Simulation summary

| Crystal | Symmetry | Functional | Result |
|---|---|---|---|
| PtCu2Au2 | Cmmm | r2SCAN | electric field gradient (EFG) Vzz at copper nuclei -0.47 ×10²¹ V/m²; η of the EFG at Cu 0.28; absolute value of eQV_zz/h at the copper nucleus 2.48 MHz; frequency of the uppermost Cu NQR line 1.26 MHz |
| Co4Ni2Ir3 | No. 12 | r2SCAN | electric field gradient (EFG) Vzz at nickel nuclei 1.06 ×10²¹ V/m²; absolute value of eQV_zz/h at the nickel nucleus 4.14 MHz; frequency of the uppermost Ni NQR line 2.10 MHz |